- HfC(100) (Fm-3m)/WO3(001) (P4/nmm) interface: r2SCAN+rVV10 (remark: this method failed a lab check: work of separation) W_sep 0.87 J/m^2
- trigonal NaLiMnSe2 (No. 156): DFT-r2SCAN Weiss constant θ -374 K
- orthorhombic Y3Ge5, (031)-oriented surface: DFT-r2SCAN r2SCAN molecular adsorption energy of N2 -0.56 eV
- Cu2Cr3TaS8 (P2/m), Al substituting for Cr (site 2 of 2), 1 in 6: DFT-r2SCAN (remark: not the ground state) DOS near EF (about ±0.4 eV) 0.124 states/eV per atom, degree of spin polarisation around EF -2.25 %, total spin moment ms of the cell 14.98 μB, maximum local spin moment 2.934 μB
- orthorhombic CaZn (No. 63): DFT-r2SCAN average linear CTE at 100 K 16.0 ppm/°C, average linear CTE at 200 K 19.6 ppm/°C, average linear CTE at 300 K 20.0 ppm/°C, average linear CTE at 400 K 21.0 ppm/°C
- tetragonal TiPt3Zn2 (No. 123): DFT-r2SCAN plasma frequency 4.55 eV, rms Fermi velocity ⟨v_F²⟩^(1/2) 5.60 ×10⁵ m/s, resistivity–mean free path product (ρλ) 14.9 ×10⁻¹⁶ Ω m², lowest plasma frequency ωp 4.46 eV, maximum plasma energy ħω_p 4.73 eV, best-axis ρλ 14.5 ×10⁻¹⁶ Ω m²
- monoclinic La2PdS3 (No. 15), negative charge carriers (e⁻): HSE06+SOC peak relaxation-time-normalized power factor at 300 K 2.8 ×10¹⁰ W/(m K² s), peak relaxation-time-normalized power factor at 600 K 7.5 ×10¹⁰ W/(m K² s), peak relaxation-time-normalized power factor at 900 K 13 ×10¹⁰ W/(m K² s)
- Ni7GeAs2 (I4/mmm): PBEsol+DMFT long-time d-shell moment in the paramagnet (maximum over sites) 0.067 μB, max. instantaneous d moment 0.996 μB, ratio of the quasiparticle effective mass to the band mass 1.354
- monoclinic tungsten ditelluride (WTe2) (No. 12): r2SCAN+rVV10 elastic tensor component C46 -10.3 GPa
- PdCuZnAl, (110) film, about 11 Å thick, with Sn for the outermost Al: DFT-PBEsol DOS near EF (about ±0.2 eV) 0.299 states/eV per atom
- triclinic MgTi2O4 (No. 1): r2SCAN+U cell volume per atom 11.1 A^3/atom
- trigonal TaZr2W3C3 (No. 156): PET-OMat-S (machine-learned potential) single-crystal elastic constant C44 67.72 GPa, Poisson's ratio (Hill) 0.315, longitudinal wave speed cL in a polycrystal 5.239 km/s, S-wave velocity of the polycrystalline material 2.725 km/s, Debye temperature (elastic) 375.9 K